Simulation summary

r²SCAN + SOC run on Sr2GeTe2S2 (#11) (remark: The undoped crystal's own electrons and holes change the coefficient by 10 μV/K or more up to 10¹⁸ per cm³ at 600 K and up to 10¹⁹ at 900 K, and the second set's often at heavier doping and lower temperature too. Those values hang on the gap, and on giving electrons and holes the same relaxation time. r2SCAN usually makes a gap too narrow. HSE06 gives these bands a gap of 0.99 eV) finished: undoped Seebeck coefficient α at room temperature (scattering rate ∝ DOS) = -162 μV K⁻¹, undoped Seebeck coefficient α at 600 K (scattering rate ∝ DOS) = -165 μV K⁻¹, undoped Seebeck coefficient α at 900 K (scattering rate ∝ DOS) = -155 μV K⁻¹